{"formula": "calcium silicon nitride (CaSiN₂)", "sg": "No. 64", "xc": "r2SCAN meta-GGA", "energy above hull [meV/atom]": 67, "cohesive energy [eV/atom]": 5.46, "density [g/cm³]": 3.18}
{"formula": "Cd₂ZnCl₆", "sg": "No. 15", "xc": "r2SCAN+rVV10", "energy above hull [meV/atom]": 60, "cohesive energy [eV/atom]": 2.72, "density [g/cm³]": 3.72}